Calculations on BaClBr [Pnma] with r²SCAN+D3(BJ) yield a cell volume (12 atoms) of 392.8 Å³ and a volume per atom of 32.74 Å³.
With DFT-PBEsol, we obtain for anti-Ruddlesden-Popper Ca4P2O a cell volume of 296.5 Å³ and a number of formula units Z of 2.
Calculations on In3PtSn8 [Pm-3m] with DFT-HSE06 yield a cell volume (12 atoms) of 341.6 Å³.
Calculations on Sr2GeAs2 [P2_1/c] with r²SCAN+rVV10 yield a cell volume (Z = 4) of 548.4 Å³ and a volume per atom of 27.42 Å³.